1. Mo₄ZrNa₄O₁₆ (I4₁/a): DFT (r2SCAN) shear modulus G 21.5 GPa, elastic modulus (E) 56.9 GPa, Poisson's coefficient ν 0.33, mass density 3.85 g/cm³, bulk modulus of elasticity 54.2 GPa, A_U 0.28
2. CaAg2CuF6 (P21/c): DFT (r2SCAN) shear modulus G 19.5 GPa, elastic modulus (E) 53.7 GPa, Poisson's coefficient ν 0.38, mass density 5.22 g/cm³, bulk modulus of elasticity 70.6 GPa, A_U 0.54